[PBEsol] Sc3Ge4 (No. 63): unit cell volume (28 atoms) = 517.2 Å³
[r2SCAN] Sc4CoPd3Sb4 (No. 215): volume of the unit cell (Z = 1) = 247.4 Å³, volume per atom = 20.62 Å³
[r2SCAN+U] BaFe4O7 (No. 163): cell volume (24 atoms) = 319.4 Å³, volume per atom = 13.31 Å³
[r2SCAN+rVV10] NaCu2S2 (No. 12): cell volume V = 342.6 Å³, number of atoms in the cell = 20
[PBE] KZrS2 (R-3m): volume of the unit cell (hexagonal axes) = 272.3 Å³, number of formula units Z = 3, volume per atom = 22.69 Å³
[LDA] Al2PAs (No. 156): unit cell volume = 253.8 Å³, number of formula units Z = 3
[PBEsol] ScGa3O6 (No. 8): unit-cell volume (20 atoms) = 223.4 Å³
[PET-MAD-S 1.6 (machine-learned potential)] MgReN2 (P63/mmc): cell volume (Z = 2) = 75.78 Å³